At the r2SCAN+rVV10 level, La8As4P3S [R-3m] shows a volume-specific absorption cross-section σ_abs/V of a small sphere in H₂O (400–700 nm) of 10 μm²/μm³ and a volume-specific absorption cross-section σ_abs/V of a small sphere in H₂O (700–1350 nm) of 3.0 μm²/μm³.
According to r2SCAN, LaAu2Sb [Pmmn] has a volume-specific absorption cross-section σ_abs/V of a small sphere in H₂O (400–700 nm) of 17 μm²/μm³ and a volume-specific absorption cross-section σ_abs/V of a small sphere in H₂O (700–1350 nm) of 5.1 μm²/μm³.
At the r2SCAN level, La2Rh6GeB [Pmmn] shows a volume-specific absorption cross-section σ_abs/V of a small sphere in H₂O (400–700 nm) of 14 μm²/μm³ and a volume-specific absorption cross-section σ_abs/V of a small sphere in H₂O (700–1350 nm) of 3.8 μm²/μm³.
According to r2SCAN, La2Pt4InAl3 [P-4m2] has a volume-specific absorption cross-section σ_abs/V of a small sphere in H₂O (400–700 nm) of 26 μm²/μm³ and a volume-specific absorption cross-section σ_abs/V of a small sphere in H₂O (700–1350 nm) of 5.7 μm²/μm³.
At the r2SCAN level, AgGa3Al2 [C2/m] shows a volume-specific absorption cross-section σ_abs/V of a small sphere in H₂O (400–700 nm) of 4.1 μm²/μm³ and a volume-specific absorption cross-section σ_abs/V of a small sphere in H₂O (700–1350 nm) of 1.0 μm²/μm³.
At the r2SCAN level, Li8La7Ge10 [Cmmm] shows a volume-specific absorption cross-section σ_abs/V of a small sphere in H₂O (400–700 nm) of 12 μm²/μm³ and a volume-specific absorption cross-section σ_abs/V of a small sphere in H₂O (700–1350 nm) of 5.3 μm²/μm³.
At the r2SCAN level, Y3Ag4Zn4 [Immm] shows a volume-specific absorption cross-section σ_abs/V of a small sphere in H₂O (400–700 nm) of 38 μm²/μm³ and a volume-specific absorption cross-section σ_abs/V of a small sphere in H₂O (700–1350 nm) of 4.0 μm²/μm³.
According to r2SCAN, Ti3PtAl2C [Fd-3m] has a volume-specific absorption cross-section σ_abs/V of a small sphere in H₂O (400–700 nm) of 16 μm²/μm³ and a volume-specific absorption cross-section σ_abs/V of a small sphere in H₂O (700–1350 nm) of 5.4 μm²/μm³.
At the r2SCAN level, CaNi4Ir [Cmmm] shows a volume-specific absorption cross-section σ_abs/V of a small sphere in H₂O (400–700 nm) of 15 μm²/μm³ and a volume-specific absorption cross-section σ_abs/V of a small sphere in H₂O (700–1350 nm) of 4.2 μm²/μm³.
At the r2SCAN level, MgNiIn [Pnma] shows a volume-specific absorption cross-section σ_abs/V of a small sphere in H₂O (400–700 nm) of 21 μm²/μm³ and a volume-specific absorption cross-section σ_abs/V of a small sphere in H₂O (700–1350 nm) of 5.4 μm²/μm³.
According to r2SCAN, Zn2Ga5 [R-3m] has a volume-specific absorption cross-section σ_abs/V of a small sphere in H₂O (400–700 nm) of 5.8 μm²/μm³ and a volume-specific absorption cross-section σ_abs/V of a small sphere in H₂O (700–1350 nm) of 1.1 μm²/μm³.
At the r2SCAN level, Co4PdSe8 [F-43m] shows a volume-specific absorption cross-section σ_abs/V of a small sphere in H₂O (400–700 nm) of 17 μm²/μm³ and a volume-specific absorption cross-section σ_abs/V of a small sphere in H₂O (700–1350 nm) of 8.9 μm²/μm³.
According to r2SCAN, Cu2AgIn [Fm-3m] has a volume-specific absorption cross-section σ_abs/V of a small sphere in H₂O (400–700 nm) of 27 μm²/μm³ and a volume-specific absorption cross-section σ_abs/V of a small sphere in H₂O (700–1350 nm) of 0.60 μm²/μm³.
At the r2SCAN level, RuZn15 [P-6m2] shows a volume-specific absorption cross-section σ_abs/V of a small sphere in H₂O (400–700 nm) of 8.5 μm²/μm³ and a volume-specific absorption cross-section σ_abs/V of a small sphere in H₂O (700–1350 nm) of 4.1 μm²/μm³.
At the r2SCAN level, MgRuCuZn [Pmmm] shows a volume-specific absorption cross-section σ_abs/V of a small sphere in H₂O (400–700 nm) of 15 μm²/μm³ and a volume-specific absorption cross-section σ_abs/V of a small sphere in H₂O (700–1350 nm) of 5.2 μm²/μm³.
At the r2SCAN+rVV10 level, ordered In3.75Ga0.25Bi [P4/mmm] shows a volume-specific absorption cross-section σ_abs/V of a small sphere in H₂O (400–700 nm) of 6.0 μm²/μm³ and a volume-specific absorption cross-section σ_abs/V of a small sphere in H₂O (700–1350 nm) of 1.4 μm²/μm³.
According to r2SCAN, NiCuZn [I4mm] has a volume-specific absorption cross-section σ_abs/V of a small sphere in H₂O (400–700 nm) of 20 μm²/μm³ and a volume-specific absorption cross-section σ_abs/V of a small sphere in H₂O (700–1350 nm) of 4.6 μm²/μm³.
According to r2SCAN, Sc4TaRu5 [P4/mmm] has a volume-specific absorption cross-section σ_abs/V of a small sphere in H₂O (400–700 nm) of 12 μm²/μm³ and a volume-specific absorption cross-section σ_abs/V of a small sphere in H₂O (700–1350 nm) of 7.6 μm²/μm³.
According to r2SCAN, CaScRh2 [P4/mmm] has a volume-specific absorption cross-section σ_abs/V of a small sphere in H₂O (400–700 nm) of 28 μm²/μm³ and a volume-specific absorption cross-section σ_abs/V of a small sphere in H₂O (700–1350 nm) of 5.5 μm²/μm³.
At the r2SCAN level, MgPd6Bi [P4/mmm] shows a volume-specific absorption cross-section σ_abs/V of a small sphere in H₂O (400–700 nm) of 14 μm²/μm³ and a volume-specific absorption cross-section σ_abs/V of a small sphere in H₂O (700–1350 nm) of 3.5 μm²/μm³.
According to r2SCAN, Cu4AuZn5 [P4/mmm] has a volume-specific absorption cross-section σ_abs/V of a small sphere in H₂O (400–700 nm) of 24 μm²/μm³ and a volume-specific absorption cross-section σ_abs/V of a small sphere in H₂O (700–1350 nm) of 0.65 μm²/μm³.
According to r2SCAN, Pd8In2S [Immm] has a volume-specific absorption cross-section σ_abs/V of a small sphere in H₂O (400–700 nm) of 19 μm²/μm³ and a volume-specific absorption cross-section σ_abs/V of a small sphere in H₂O (700–1350 nm) of 5.3 μm²/μm³.
According to r2SCAN, La2CuAl [Imm2] has a volume-specific absorption cross-section σ_abs/V of a small sphere in H₂O (400–700 nm) of 16 μm²/μm³ and a volume-specific absorption cross-section σ_abs/V of a small sphere in H₂O (700–1350 nm) of 4.7 μm²/μm³.
At the r2SCAN+rVV10 level, AuPbSb [P63mc] shows a volume-specific absorption cross-section σ_abs/V of a small sphere in H₂O (400–700 nm) of 11 μm²/μm³ and a volume-specific absorption cross-section σ_abs/V of a small sphere in H₂O (700–1350 nm) of 2.3 μm²/μm³.